Computed values

With r2SCAN meta-GGA, we obtain for In₄PtRhSr₂ (Amm2, orthorhombic) a cell volume V of 390.1 Å³, a number of formula units Z of 2 and a volume per atom of 24.38 Å³.
Calculations on IrCa₂O₃ (Immm, orthorhombic) with r2SCAN meta-GGA yield a cell volume of 157.1 Å³ and a number of formula units Z of 2.
Calculations on rutile ZnF2 (P42/mnm) with r2SCAN meta-GGA yield a unit cell volume (6 atoms) of 69.18 Å³.
With HSEsol, we obtain for ScAg2 (I4/mmm) a cell volume V of 108.7 Å³ and a number of atoms in the cell of 6.
With r²SCAN+rVV10, we obtain for Ga₅V₂ (P4/mbm, tetragonal) a unit-cell volume (14 atoms) of 213.8 Å³.
With GGA-PBEsol, we obtain for Zn₄Hg₃S₇ (I4̄m2, tetragonal) a unit cell volume of 608.2 Å³, a number of atoms in the cell of 28 and a volume per atom of 21.72 Å³.
Calculations on MnPd3Ga2 (P4/mmm) with r2SCAN meta-GGA yield a unit cell volume of 87.89 Å³ and a number of atoms in the cell of 6.
With r2SCAN meta-GGA, we obtain for AgPt (P6̄m2, hexagonal) a volume of the unit cell of 32.12 Å³ and a number of atoms in the cell of 2.
With DFT-LDA, we obtain for Nb₃HfC₄ (Pm3̄m, cubic) a cell volume V (8 atoms) of 88.72 Å³.
With HSE06 hybrid DFT, we obtain for NiPd₂Hf (I4/mmm, tetragonal) a volume of the conventional unit cell (8 atoms) of 119.7 Å³.
Calculations on NaPuAsO (P4/nmm) with r2SCAN meta-GGA yield a unit-cell volume of 151.5 Å³ and a number of formula units Z of 2.
With EAM (force field), we obtain for CoTaTi (Fmmm, orthorhombic) a cell volume V (24 atoms) of 374.0 Å³.
Calculations on KRbIF₂ (I4/mmm, tetragonal) with r²SCAN+rVV10 yield a cell volume of 497.2 Å³ and a number of atoms in the cell of 20.
With GGA-PBEsol, we obtain for TiHfC₂ (R3̄m, rhombohedral) a conventional cell volume (hexagonal axes, 12 atoms) of 133.0 Å³ and a volume per atom of 11.08 Å³.
Calculations on RbCs₂AsBr₆ (Fm3̄m, cubic) with r2SCAN meta-GGA yield a unit cell volume (Z = 4) of 1608 Å³.
Calculations on Mo₃Cs₂As₃ (P6̄m2, hexagonal) with r²SCAN+rVV10 yield a cell volume V (16 atoms) of 444.6 Å³.
Calculations on Sr2CuNiCoFeN4 (P1) with r2SCAN meta-GGA yield a unit cell volume of 138.6 Å³ and a number of atoms in the cell of 10.
Calculations on HfSiO₄ (Cmmm, orthorhombic) with r²SCAN+D3(BJ)-ATM yield a cell volume (12 atoms) of 121.1 Å³.
Calculations on Zn₂CdSe₃ (Imm2, orthorhombic) with MACE-MPA-0 (machine-learned potential) yield a volume of the unit cell (Z = 2) of 308.5 Å³.
With MACE-MPA-0+D3(BJ) (machine-learned potential), we obtain for C₅H₉NSe₃S (P1, triclinic) a unit cell volume (Z = 1) of 268.1 Å³.
Calculations on Ni₂PdPtFe₂ (P4/mmm, tetragonal) with EAM (force field) (remark: doubtful: it relaxed to a cell whose proportions differ from the given one's by over 8%) yield a cell volume V (Z = 1) of 73.16 Å³ and a volume per atom of 12.19 Å³.
Calculations on In₂KCsO₂ (Cm, monoclinic) with GGA-PBEsol yield a unit cell volume of 299.0 Å³ and a number of formula units Z of 2.
With MACE-MPA-0 (machine-learned potential), we obtain for SnSr₂O₄ (Cmce, orthorhombic) a unit cell volume (Z = 4) of 429.5 Å³.
Calculations on ZrTi3S8 (P2/m) with rVV10 yield a cell volume of 253.4 Å³ and a number of formula units Z of 1.
Calculations on RhRuZr₂ (Fm3̄m, cubic) with SG4 yield a cell volume of 273.3 Å³ and a number of atoms in the cell of 16.
With GGA-PBEsol, we obtain for ThCr2Si2-type Ru₂BaAs₂ a unit cell volume (10 atoms) of 207.1 Å³.
Calculations on AlCu₂Ba (R3̄m, rhombohedral) with MS2 yield a volume of the unit cell (hexagonal axes) of 270.1 Å³ and a number of formula units Z of 3.
Calculations on GaCuU (P6₃/mmc, hexagonal) with SevenNet-0 (machine-learned potential) yield a unit cell volume of 105.7 Å³ and a number of formula units Z of 2.
With r2SCAN meta-GGA, we obtain for Nb₂O₅ (C2/m, monoclinic) (remark: doubtful: a label or description may not fit the structure that was computed) a cell volume V of 241.0 Å³ and a number of atoms in the cell of 14.
Calculations on ScGe₂SbSe₅ (P3m1, trigonal) with rVV10 yield a volume of the unit cell of 226.2 Å³ and a number of atoms in the cell of 9.
Calculations on wüstite (FeO) with SevenNet-l3i5 (machine-learned potential) yield a volume of the unit cell of 81.85 Å³ and a number of formula units Z of 4.
Calculations on MnFeS₃ (P2₁/m, monoclinic) with PET-OMat-S (machine-learned potential) yield a cell volume of 154.2 Å³ and a number of atoms in the cell of 10.